Computed values

hybrid DFT (HSE06) gives chalcopyrite CdGeAs2 a volume of the unit cell of 405.1 Å³, a number of formula units Z of 4 and a volume per atom of 25.32 Å³.